Computed values

r2SCAN+rVV10 shifted to the HSE06 gap gives (CH3NH3)2AgInBr6 in P-3 a direct absorption onset at α = 1 μm⁻¹ of 4.39 eV, a calculated absorption edge offset above E_g of 0.96 eV, a direct absorption onset at α = 10 μm⁻¹ of 4.96 eV, a linear absorption coefficient (direct transitions, 589 nm) of 0.00 per μm and a photovoltaic efficiency limit of a 0.5 μm film from direct optical transitions of 0.4 %.